First-principles data

## orthorhombic S in C222_1
r²SCAN+D3(BJ) results
lowest optical phonon frequency at Γ (imaginary shown as negative): 75.45 1/cm

## BAs(111)B/K3P(0001), lattice match 3
r²SCAN+rVV10 results
work of separation: 1.08 J/m2
shortest film–substrate distance: 3.26 angstrom

## tetragonal BaLa4Cu5O12 in P4/m
r2SCAN results
K0: 131 GPa

## tetragonal Lu2Ge2O7 in P4_12_12
r2SCAN results
average self-force constant of Lu: 247 N/m
average self-force constant of Ge: 582 N/m
average self-force constant of O: 259 N/m

## tetragonal Co2RhPd in P4/mmm
r2SCAN results
PDOS(EF) of cobalt 3d orbitals per eV per atom of Co: 0.85
PDOS(EF) of rhodium 4d orbitals per eV per atom of Rh: 0.51
PDOS(EF) of palladium 4d orbitals per eV per atom of Pd: 0.35

## tetragonal Cs2EuCl4 in I4/mmm
r²SCAN+rVV10 results
V/N: 37.8 Å³ per atom

## tetragonal NiPtCu6 in P4/mmm
r2SCAN results
free-carrier plasma frequency: 6.10 eV
vF,rms: 6.21 ×10⁵ m/s
ρ0λ product: 8.85 ×10⁻¹⁶ Ω m²
lowest Drude plasma frequency: 6.08 eV
Drude plasma energy (maximum over directions): 6.13 eV
resistivity × MFP along the best axis: 8.53 ×10⁻¹⁶ Ω m²

## triclinic Hg3As2Cl2 in P-1
r²SCAN+D3(BJ) results
V/N: 28.7 Å³ per atom

## ordered Hf0.5Zr0.5O2 in Pc, substitutional F impurity at the O site next to a substitutional Sr impurity at the Hf site (F_O–Sr_Hf), atomically ordered alloy
HSE06 results
remark: the host may rearrange around F_O–Sr_Hf(+2); shallow levels aren't counted
highest stable charge state: 2 e

## rhombohedral Ta4Mo in R-3m, under uniaxial strain of +0.75% in the [11-20] direction
OFR2 results
V/N: 17.3 Å³ per atom

## rhombohedral ZnSiAs2 in R3m, +2% (11-20) biaxial strain
HSE12 results
E_strained − E_unstrained: 7.296 meV atom⁻¹
mean in-plane stress σ∥ (positive = tensile): 2.608 GPa

## La2CoRhN in P4/mmm
r2SCAN results
shear modulus: 40.1 GPa
elastic modulus (E): 107 GPa
transverse contraction ratio: 0.34
volumetric mass density: 7.76 g/cm³
incompressibility K: 108 GPa
universal anisotropy index A^U: 1.7

## ScZrFe2Ge2C in Cm
r2SCAN results
remark: metallic, and in good metals electrons carry most of the heat
K/G: 1.74
longitudinal acoustic velocity: 6.11 km s⁻¹
shear-wave speed cs: 3.48 km s⁻¹
average sound speed v_avg: 3.87 km s⁻¹
Debye temperature: 470 K
minimal lattice thermal conductivity (k_min): 1.2 W/m-K

## NaFeO2 in Pna21
r²SCAN+U results
μ_spin(Fe): 3.70 Bohr magnetons
lab value: ordered moment = 4.2 μB (β, for Fe, 290 K)

## monoclinic Cs2Ni3F8 in C2/m
r²SCAN+U results
average QTAIM charge of Cs: 0.93 e
average QTAIM charge of Ni: 1.48 e
average QTAIM charge of F: -0.79 e

## monoclinic Y2Pd2In in C2/c
r2SCAN results
Vzz(Y): 3.64 ×10²¹ V/m²
(Vxx − Vyy)/Vzz at the Y site: 0.25
Vzz(Pd): 14.0 ×10²¹ V/m²
(Vxx − Vyy)/Vzz at the Pd site: 0.08
abs(CQ) for Pd: 224 MHz
highest Pd NQR frequency: 67.1 MHz

## double perovskite La2ZnTiO6, substitutional S impurity at the O site (S_O) (site 3 of 3), 1 of 24 replaced
PBEsol results
substitutional energy: 3.65 eV

## orthorhombic Ag2CdSiTe2Se2 in Fmm2, n-type conduction
r²SCAN with spin–orbit coupling results
remark: The undoped crystal's own electrons and holes change the coefficient by 10 μV/K or more up to 10¹⁸ per cm³ at 600 K and up to 10¹⁸ at 900 K, and the second set's often at heavier doping and lower temperature too. Those values hang on the gap, and on giving electrons and holes the same relaxation time. r2SCAN usually makes a gap too narrow. HSE06 gives these bands a gap of 0.91 eV
Seebeck coefficient at 300 K and a carrier concentration of 1e+18 cm⁻³: -218 μV K⁻¹
Seebeck coefficient at 300 K and a carrier concentration of 1e+19 cm⁻³: -76 μV K⁻¹
Seebeck coefficient at 300 K and a carrier concentration of 1e+20 cm⁻³: -41 μV K⁻¹

## monoclinic KLaSiS4 in P2_1
DD-r²SCANH results
calculated largest Eg near the Fermi energy: 4.611 eV
calculated electronic gap between occupied and empty levels: 4.611 eV

## rhombohedral Y3Rh4Sn in R-3m
r2SCAN results
Vzz(Sn): -0.93 ×10²¹ V/m²
(Vxx − Vyy)/Vzz at the Sn site: 0.00

## rhombohedral NaY2TaO6 in R3
r2SCAN results
average electron effective mass: 5.20 m_e

## cubic Pd3Zn in Pm-3m
PBEsol results
density of states within about 0.2 eV of the Fermi energy: 1.018 states/eV per atom
avg. Fermi velocity vF: 3.644 10⁵ m/s

## orthorhombic CrOsO4 in Cmmm
r²SCAN+U results
Cr-site μ_spin magnitude (incl. SOC): 2.36 Bohr magnetons
Os-site μ_spin magnitude (incl. SOC): 0.28 Bohr magnetons

## hexagonal Al2O3(10-14) in P6_3/mmc
r2SCAN results
surface ionisation energy: 6.90 eV